DFT results

Q: What does r2SCAN meta-GGA give for Ir1 Sn1 Zr1 (space group #190)?
A: The volume of the conventional unit cell is 346.0 Å³ and the number of formula units Z is 6.

Task: estimate the MACE-MPA-0 (machine-learned potential) result for PtSiGe (space group P42/mmc).
Answer: cell volume V (Z = 2) 105.4 Å³

Task: estimate the r2SCAN meta-GGA result for B36 N36 Zn7 (space group #8).
Answer: unit-cell volume (158 atoms) 1923 Å³

Task: estimate the r2SCAN+U result for ZnNiTcO4 (space group P1).
Answer: unit cell volume 151.5 Å³ and number of formula units Z 2

Task: estimate the GFN1-xTB (tight binding) result for pseudobrookite-type magnesium dititanate.
Answer: unit-cell volume 318.3 Å³ and number of atoms in the cell 32

Task: estimate the HSE06 hybrid DFT result for Ge2SO3 (space group P21).
Answer: conventional cell volume (12 atoms) 215.2 Å³ and volume per atom 17.93 Å³

Q: What does r2SCAN meta-GGA give for As7 Ga8 Sb1 (space group #216)?
A: The volume of the conventional unit cell (64 atoms) is 1503 Å³.

Q: What does rev-vdW-DF2 give for C2 Ge1 Sc4 (space group #160)?
A: The volume of the unit cell (hexagonal axes, 21 atoms) is 392.3 Å³.

Q: What does DFT (PBEsol) give for Cu3 O6 V1 (space group #36)?
A: The unit-cell volume (Z = 4) is 501.2 Å³ and the volume per atom is 12.53 Å³.

Q: What does r2SCAN+SOC give for aluminum diboride (space group #191)?
A: The unit cell volume (Z = 1) is 25.35 Å³.

Q: What does PET-MAD-S 1.6 (machine-learned potential) give for Mg1 O2 Zn1 (space group #26)?
A: The unit-cell volume is 94.44 Å³ and the number of formula units Z is 2.

Q: What does Stillinger-Weber (force field) give for Cd4S3Se (space group P3m1)?
A: The conventional cell volume is 204.2 Å³ and the number of atoms in the cell is 8.